DFT results

Sn2Li7 (Cmmm, No. 65), holes; r2SCAN + SOC (remark: The undoped crystal's own electrons and holes change the coefficient by 10 μV/K or more up to 10²⁰ per cm³ at 300 K, up to 10²¹ at 600 K and up to 10²¹ at 900 K, and the second set's often at heavier doping and lower temperature too. Those values, of which some even have their sign reversed, hang on the overlap, and on giving electrons and holes the same relaxation time. r2SCAN can close a real gap. HSE06 gives these bands no gap); peak τ-scaled power factor σS²/τ at 900 K: 0.0038 ×10¹⁰ W/(m K² s)
TaP (I41md), electrons; r2SCAN + SOC (remark: The undoped crystal's own electrons and holes change the coefficient by 10 μV/K or more up to 10²⁰ per cm³ at 300 K, up to 10²⁰ at 600 K and up to 10²¹ at 900 K, and the second set's often at heavier doping and lower temperature too. Those values hang on the overlap, and on giving electrons and holes the same relaxation time. r2SCAN can close a real gap. HSE06 gives these bands no gap); maximum PF/τ at 600 K with a Seebeck coefficient of at least 100 μV/K in magnitude: 78 ×10¹⁰ W/(m K² s)
InZnAsSe (R3m, No. 160), holes; HSE06 + SOC; maximum PF/τ at 300 K with a Seebeck coefficient of at least 100 μV/K in magnitude: 3.3 ×10¹⁰ W/(m K² s); maximum PF/τ at 600 K with a Seebeck coefficient of at least 100 μV/K in magnitude: 15 ×10¹⁰ W/(m K² s)
Al2MgTe2Se2 (C2, No. 5), holes; HSE06 + SOC; peak τ-scaled power factor σS²/τ at 300 K: 22 ×10¹⁰ W/(m K² s); peak τ-scaled power factor σS²/τ at 600 K: 41 ×10¹⁰ W/(m K² s); peak τ-scaled power factor σS²/τ at 900 K: 50 ×10¹⁰ W/(m K² s)
In3AlN4 (Cm), holes; HSE06 + SOC; maximum PF/τ at 300 K with a Seebeck coefficient of at least 100 μV/K in magnitude: 7.4 ×10¹⁰ W/(m K² s)
SnSc2Te4 (C2/m, No. 12), holes; r2SCAN + SOC (remark: The undoped crystal's own electrons and holes change the coefficient by 10 μV/K or more up to 10¹⁹ per cm³ at 300 K, up to 10²⁰ at 600 K and up to 10²⁰ at 900 K, and the second set's often at heavier doping and lower temperature too. Those values, of which some even have their sign reversed, hang on the gap, and on giving electrons and holes the same relaxation time. r2SCAN usually makes a gap too narrow. HSE06 gives these bands a gap of 0.27 eV); maximum PF/τ at 300 K with a Seebeck coefficient of at least 100 μV/K in magnitude: 3.3 ×10¹⁰ W/(m K² s); maximum PF/τ at 600 K with a Seebeck coefficient of at least 100 μV/K in magnitude: 9.5 ×10¹⁰ W/(m K² s); maximum PF/τ at 900 K with a Seebeck coefficient of at least 100 μV/K in magnitude: 17 ×10¹⁰ W/(m K² s)
Mg3AsN (P4/mbm, No. 127), electrons; r2SCAN + SOC; maximum PF/τ at 300 K with a Seebeck coefficient of at least 100 μV/K in magnitude: 12 ×10¹⁰ W/(m K² s)
AgYSeS (P21, No. 4), holes; HSE06 + SOC; maximum PF/τ at 600 K with a Seebeck coefficient of at least 100 μV/K in magnitude: 8.0 ×10¹⁰ W/(m K² s)
Ag3AsS4 (Pmn21, No. 31), electrons; r2SCAN + SOC (remark: The undoped crystal's own electrons and holes change the coefficient by 10 μV/K or more up to 10¹⁸ per cm³ at 900 K, and the second set's often at heavier doping and lower temperature too. Those values hang on the gap, and on giving electrons and holes the same relaxation time. r2SCAN usually makes a gap too narrow. HSE06 gives these bands a gap of 1.56 eV); maximum PF/τ at 600 K with a Seebeck coefficient of at least 100 μV/K in magnitude: 4.3 ×10¹⁰ W/(m K² s); maximum PF/τ at 900 K with a Seebeck coefficient of at least 100 μV/K in magnitude: 7.9 ×10¹⁰ W/(m K² s)
delafossite ScAgO2 (R-3m, No. 166), holes; HSE06 + SOC; peak τ-scaled power factor σS²/τ at 300 K: 40 ×10¹⁰ W/(m K² s); peak τ-scaled power factor σS²/τ at 600 K: 81 ×10¹⁰ W/(m K² s); peak τ-scaled power factor σS²/τ at 900 K: 100 ×10¹⁰ W/(m K² s)
AlZnIrTi (F-43m, No. 216), holes; HSE06 + SOC; maximum PF/τ at 300 K with a Seebeck coefficient of at least 100 μV/K in magnitude: 20 ×10¹⁰ W/(m K² s)
Cu2SiSeS2 (Imm2, No. 44), holes; HSE06 + SOC; peak τ-scaled power factor σS²/τ at 300 K: 11 ×10¹⁰ W/(m K² s); peak τ-scaled power factor σS²/τ at 600 K: 21 ×10¹⁰ W/(m K² s); peak τ-scaled power factor σS²/τ at 900 K: 31 ×10¹⁰ W/(m K² s)
ordered In0.5Al0.5N (I-42d, No. 122), holes; HSE06 + SOC; peak τ-scaled power factor σS²/τ at 300 K: 26 ×10¹⁰ W/(m K² s); peak τ-scaled power factor σS²/τ at 600 K: 65 ×10¹⁰ W/(m K² s); peak τ-scaled power factor σS²/τ at 900 K: 88 ×10¹⁰ W/(m K² s)
portlandite CaO2H2, holes; HSE06 + SOC; peak τ-scaled power factor σS²/τ at 300 K: 19 ×10¹⁰ W/(m K² s); peak τ-scaled power factor σS²/τ at 600 K: 49 ×10¹⁰ W/(m K² s); peak τ-scaled power factor σS²/τ at 900 K: 69 ×10¹⁰ W/(m K² s)
AlInZnO4 (Cmcm, No. 63), electrons; r2SCAN + SOC; peak τ-scaled power factor σS²/τ at 300 K: 2.2 ×10¹⁰ W/(m K² s); peak τ-scaled power factor σS²/τ at 600 K: 6.1 ×10¹⁰ W/(m K² s); peak τ-scaled power factor σS²/τ at 900 K: 11 ×10¹⁰ W/(m K² s)
InSb2Se (C2/m, No. 12), electrons; r2SCAN + SOC (remark: The undoped crystal's own electrons and holes change the coefficient by 10 μV/K or more up to 10¹⁹ per cm³ at 300 K, up to 10²⁰ at 600 K and up to 10²⁰ at 900 K, and the second set's often at heavier doping and lower temperature too. Those values, of which some even have their sign reversed, hang on the overlap, and on giving electrons and holes the same relaxation time. r2SCAN can close a real gap. HSE06 gives these bands a gap of 0.17 eV); peak τ-scaled power factor σS²/τ at 300 K: 11 ×10¹⁰ W/(m K² s); peak τ-scaled power factor σS²/τ at 600 K: 24 ×10¹⁰ W/(m K² s); peak τ-scaled power factor σS²/τ at 900 K: 34 ×10¹⁰ W/(m K² s)